- SrAcS2 (space group R-3m), (10-17) surface: r²SCAN surface energy 0.7 J/m²
- RbSm2CuS4 (space group Cmcm, orthorhombic): r²SCAN (remark: 4f levels left out) energy above the convex hull 0.0 meV/atom, calculated density 4.89 g/cc
- Mn2FeSi (space group F-43m), on the lattice of Mn2FeGe: PET-OMat-S (machine-learned potential) (remark: without LO-TO splitting) top zone-centre optical mode 307 cm-1
- PtAl4B (space group I41/amd): r²SCAN ε2 at 3 eV excluding the intraband (Drude) term 19, ε2 at 5 eV excluding the intraband (Drude) term 11